First-principles data

Formula, Symmetry, Case, Theory, Calculated bandgap energy [eV]
GeK2S5Zr, Cmc2_1, -, DFT-HSE06, 1.8
MnRhTiO6, P-31c, -, DFT-HSE06, 0.8
ordered Hg0.2Zn0.8Te, R3m, +2% [0001] uniaxial strain, PBE0, 1.8
tetragonal scheelite LuNbO4, -, -, DFT-r2SCAN, 4.2
η-Cu2OTi4, -, -, DFT-r2SCAN, 0.0
CeMnRbS3, Cmcm, -, DFT-HSE06, 3.1
α-CrF6Li3, -, -, DFT-HSE06, 6.0
Ba2PdIrO6, I4/m, -, DFT-HSE06, 1.2
AlFe4Sn2V, R-3m, -, DFT-r2SCAN, 0.3
N10Si7Sr, Pc, -, DFT-HSE06, 5.3
CdF6Pt, R-3, -, GW (G0W0 from r2SCAN), 5.9
CHf6N, P312, -, HSE12, 0.0
Ag2S2SeSi, Cmc2_1, -, DD-r2SCANH with spin-orbit coupling, 2.4
As2O8Th2, Cm, -, DFT-r2SCAN, 3.8
CuP2Zr6, P-62m, -, TM, 0.0
AlBMn, Cmmm, -, optB86b-vdW, 0.0